Computed values

Crystal & Symmetry & Functional & Result \\
\hline
Ca$_2$NiCu$_3$Sb$_4$ (calcium nickel copper antimonide) & P$\bar{4}$m2 & r2SCAN meta-GGA & energy above hull 105 meV/atom; cohesive energy 3.50 eV/atom; states at Fermi level 0.39 per eV per atom; unenhanced Sommerfeld coefficient 9.1 mJ/(mol K²); density 6.43 g/cm³; formation energy with spin-orbit coupling -0.425 eV/atom \\
CeZn2Al2 & I4/mmm & r2SCAN meta-GGA & energy above hull 0.0 meV/atom; cohesive energy 3.29 eV/atom; states at Fermi level 0.34 per eV per atom; unenhanced Sommerfeld coefficient 4.05 mJ/(mol K²); density 5.62 g/cm³ \\
O6 Sb1 Sr3 & R$\bar{3}$ & r2SCAN meta-GGA & energy above hull 82 meV/atom; cohesive energy 4.94 eV/atom; states at Fermi level 0.52 per eV per atom; unenhanced Sommerfeld coefficient 12.3 mJ/(mol K²); density 5.16 g/cm³; formation energy with spin-orbit coupling -2.441 eV/atom \\
intermetallic Sc$_3$InSn$_2$ & C2/c & r2SCAN meta-GGA & energy above hull 107 meV/atom; cohesive energy 4.06 eV/atom; states at Fermi level 0.76 per eV per atom; unenhanced Sommerfeld coefficient 10.68 mJ/(mol K²); density 5.91 g/cm³; formation energy with spin-orbit coupling -0.561 eV/atom \\
intermetallic Nb$_6$PdPt & I4/mmm & r2SCAN meta-GGA & energy above hull 106 meV/atom; cohesive energy 6.28 eV/atom; states at Fermi level 1.01 per eV per atom; unenhanced Sommerfeld coefficient 19.12 mJ/(mol K²); density 10.31 g/cm³; formation energy with spin-orbit coupling -0.232 eV/atom \\
intermetallic Sc$_3$MgAu$_4$ & R$\bar{3}$m & r2SCAN meta-GGA & energy above hull 0.0 meV/atom; cohesive energy 4.26 eV/atom; states at Fermi level 0.48 per eV per atom; unenhanced Sommerfeld coefficient 8.96 mJ/(mol K²); density 10.37 g/cm³; formation energy with spin-orbit coupling -0.849 eV/atom \\
intermetallic AgAu$_4$Zn$_5$ & P4/mmm & r2SCAN meta-GGA & energy above hull 18 meV/atom; cohesive energy 2.58 eV/atom; states at Fermi level 0.23 per eV per atom; unenhanced Sommerfeld coefficient 5.3 mJ/(mol K²); density 13.03 g/cm³; formation energy with spin-orbit coupling -0.191 eV/atom \\
Sc2V4Si5 & Ibam & r2SCAN meta-GGA & energy above hull 14 meV/atom; cohesive energy 5.28 eV/atom; states at Fermi level 0.23 per eV per atom; unenhanced Sommerfeld coefficient 5.9 mJ/(mol K²); density 4.56 g/cm³ \\
intermetallic Sr$_5$Zn$_4$Al & P4/mmm & r2SCAN meta-GGA & energy above hull 61 meV/atom; cohesive energy 2.00 eV/atom; states at Fermi level 0.65 per eV per atom; unenhanced Sommerfeld coefficient 15.2 mJ/(mol K²); density 4.07 g/cm³ \\
ThRuSi$_3$ (thorium ruthenium silicide) & I4mm & r2SCAN meta-GGA & energy above hull 0.0 meV/atom; cohesive energy 6.00 eV/atom; states at Fermi level 0.32 per eV per atom; unenhanced Sommerfeld coefficient 3.80 mJ/(mol K²); density 7.83 g/cm³; formation energy with spin-orbit coupling -0.749 eV/atom \\
intermetallic VPd$_8$Pt$_2$ & C2/m & r2SCAN meta-GGA & energy above hull 31 meV/atom; cohesive energy 4.59 eV/atom; states at Fermi level 1.01 per eV per atom; unenhanced Sommerfeld coefficient 26.2 mJ/(mol K²); density 13.21 g/cm³; formation energy with spin-orbit coupling -0.150 eV/atom \\
F1 Np2 O4 & C2/m & r²SCAN+U & energy above hull 89 meV/atom; states at Fermi level 0.14 per eV per atom; unenhanced Sommerfeld coefficient 2.38 mJ/(mol K²); density 9.72 g/cm³; states at Fermi level with spin-orbit coupling 0.16 per eV per atom \\
CsBa$_2$SnS$_4$ (cesium barium tin sulfide) & Cmcm & r²SCAN+rVV10 & energy above hull 69 meV/atom; cohesive energy 4.29 eV/atom; states at Fermi level 0.05 per eV per atom; unenhanced Sommerfeld coefficient 0.96 mJ/(mol K²); density 4.01 g/cm³; formation energy with spin-orbit coupling -1.666 eV/atom \\
gamma-brass Cu$_5$Zn$_8$ & - & r2SCAN meta-GGA & energy above hull 0.0 meV/atom; cohesive energy 2.53 eV/atom; states at Fermi level 0.15 per eV per atom; unenhanced Sommerfeld coefficient 4.5 mJ/(mol K²); density 8.37 g/cm³ \\
Pd6BiSb & P4/mmm & r2SCAN meta-GGA & energy above hull 55 meV/atom; cohesive energy 3.96 eV/atom; states at Fermi level 0.88 per eV per atom; unenhanced Sommerfeld coefficient 16.72 mJ/(mol K²); density 11.98 g/cm³; formation energy with spin-orbit coupling -0.250 eV/atom \\
YHI & R-3m & r²SCAN+rVV10 & energy above hull 0.0 meV/atom; cohesive energy 3.91 eV/atom; states at Fermi level 0.11 per eV per atom; unenhanced Sommerfeld coefficient 0.81 mJ/(mol K²); density 5.18 g/cm³; formation energy with spin-orbit coupling -1.191 eV/atom \\